crystal  symmetry  method  remark  formation energy [eV/atom]
orthorhombic Al9Mo2Ti  Fmmm  BLYP  doubtful: it includes the strain energy of another functional's geometry  -0.3